P4/nmm CaHCl(001) on I-42d CuInS2(110); r²SCAN+rVV10; interface separation energy: 0.318 J m-2; shortest interatomic distance across the interface: 2.76 angstrom; interfacial dipole shift: -0.427 eV
MgO8Zn7 (space group Cm), Li_Mg; r²SCAN with HSE06 band edges (remark: further charges may be stable); acceptor ionization energy (0/−): 0.57 eV; (0/−) charge transition level below the CBM: 2.25 eV
Au3NbTe4 (space group P-43m), v_Te; DD-RSH-CAM; acceptor ionization energy (0/−): 1.09 eV; (0/−) charge transition level below the CBM: 0.58 eV; (−/2−) charge transition level above the VBM: 1.51 eV; (−/2−) charge transition level below the CBM: 0.16 eV
(11-20) Ba4SSe3 surface (space group R-3m), 6.9 Å slab; HSE06; calculated direct gap Eg,dir: 1.918 eV
Cl12Nb2Tl5 (space group C2/m); r²SCAN+rVV10; Bader partial charge averaged over Tl sites: 0.73 e; Bader partial charge averaged over Nb sites: 1.97 e; Bader partial charge averaged over Cl sites: -0.63 e
CoF6Pt (space group P-31c), Co_i×, 48-atom host supercell; PBEsol+DMFT; maximum long-time d-shell magnetic moment in the paramagnetic phase: 2.911 Bohr magnetons; max. instantaneous d moment: 2.929 Bohr magnetons
film of Pt (100) on BeO (10-10), lattice match 4; r²SCAN+rVV10 (remark: this method failed a lab check: work of separation); interface separation energy: 1.40 J m-2
Ca3MgTe4 (space group P4/mmm); r²SCAN+rVV10 shifted to the HSE06 gap; RI (long-wavelength limit): 2.52; optical dielectric constant: 6.33; optical constant n at 589 nm: 2.73; long-wavelength refractive-index anisotropy: 0.004; birefringence value (Δn) at λ = 589 nm: 0.014; energy at which direct absorption first reaches 1 per micrometre: 2.64 eV
Cu2SrZn4 (space group I4/mmm); r2SCAN; real part ε1 of the complex permittivity for 633 nm light: -2.9; ε2 at 633 nm: 15
O8Th3Y (space group C2/m); HSE06; calculated smallest direct band-gap energy Eg,dir: 2.05 eV; calculated band gap with SOC: 1.85 eV
InPd3Pt4 (space group I4/mmm), in the unit cell of Pt4Pd3Al; r2SCAN; lowest optical phonon frequency at Γ (imaginary shown as negative): 82.52 1/cm
Hf5Ru6Sn (space group Immm); r2SCAN; imaginary part of the interband dielectric function at 3 eV: 19; imaginary part of the interband dielectric function at 5 eV: 15